Calculated properties

NbTaHf₂Ge₂ (No. 71), +1.5% shear strain between [001] and [010]; HSEsol+SOC; calculated band gap 0.0 eV
Ni₆Mg₂Tm₃ (No. 229); a learned potential, on a structure that the potential relaxed and DFT didn't; volume by a learned potential, on a structure that it relaxed and DFT didn't 16.35 Å³ per atom; formation energy by a learned potential, on a structure that it relaxed and DFT didn't -0.339 eV per atom; energy above rivals by a learned potential, on a structure that it relaxed and DFT didn't 45 meV per atom
TiBa₂S₄ (No. 11), P atom occupying a S lattice site, site 2e at 0.63 0.25 0.95; r2SCAN+rVV10 with HSE06 band edges; emission width at 300 K (electron capture at charge 0) 0.44 eV
ZrMgO₃ (No. 161), holes; r2SCAN+SOC (remark: The holes are so heavy that they may hop rather than move in bands, which the calculation assumes); highest power factor over relaxation time (300 K) 33 ×10¹⁰ W/(m K² s); highest power factor over relaxation time (600 K) 35 ×10¹⁰ W/(m K² s); highest power factor over relaxation time (900 K) 32 ×10¹⁰ W/(m K² s)
GaInZnSe₂S₂ (No. 1), holes; HSE06+SOC; highest power factor over relaxation time (300 K) 10 ×10¹⁰ W/(m K² s); highest power factor over relaxation time (600 K) 30 ×10¹⁰ W/(m K² s); highest power factor over relaxation time (900 K) 45 ×10¹⁰ W/(m K² s)
AuPd₂Cs₂ (No. 166); r2SCAN+rVV10; quadrupole coupling size (Pd) 121 MHz; highest NQR line (Pd) 36.4 MHz
tetragonal VPbO₃, at 600 K; r2SCAN+U; cubic forces at classical thermal displacements percent of harmonic 23; four phonon percent of heat carrying phonons scattering 16; tunnelling percent of conductivity 6
EuAu₂S₄O₁₆ (No. 12); r2SCAN; site moments (Eu) 6.34 μB
Be₂Cd₃S₃Te₂ (No. 119); r2SCAN (remark: without LO-TO splitting); highest zone-center phonon frequency 491 cm-1
Sn₆Fe₆Sc (No. 191); r2SCAN; highest phonon frequency 256 cm-1; mean phonon frequency 160 cm-1; Debye temperature of the mean phonon frequency 306 K; widest phonon gap 0 cm-1; zero point energy 29.7 meV/atom; isochoric specific heat at 298 K 0.281 J/(g K)
Li₂Sn(OH)₆·2H₂O (No. 14), electrons; r2SCAN+SOC; Seebeck coefficient at 900 K (doping 1e+18 per cm³) -554 μV/K; Seebeck coefficient at 900 K (doping 1e+19 per cm³) -357 μV/K; Seebeck coefficient at 900 K (doping 1e+20 per cm³) -173 μV/K
IrRu₂Ba₃O₉ (No. 166), 99Ru Mössbauer spectrum; r2SCAN; isomer shift against Ru metal (Ru) -0.28 mm/s; quadrupole coupling (Ru) 0.10 mm/s; field gradient Vzz (Ru) 1.27 ×10²¹ V/m²; field gradient's asymmetry (Ru) 0.00
IrCo₂Fe₃ (No. 65); r2SCAN; volume 12 Å³/atom
Ti₇Cu₄Co (No. 35); MACE-MPA-0 (machine-learned potential); volume 15 Å³/atom
Be₂Na₄K₂O₅ (No. 136), Al atom occupying a Be lattice site, in the growth that favours it most; r2SCAN with HSE06 band edges; formation energy with Fermi level at valence band top (charge +1) -0.90 eV; formation energy with Fermi level at valence band top (charge 0) 2.12 eV; formation energy with Fermi level at valence band top (charge -1) 6.39 eV
ternary skutterudite Rh₂Ge₃Se₃, Ge vacancy defect, site 18f at 0.01 0.17 0.84; r2SCAN with HSE06 band edges (remark: further charges may be stable); unpaired electrons (charge 0) 0.00; unpaired electrons (charge -1) 1; unpaired electrons (charge -2) 2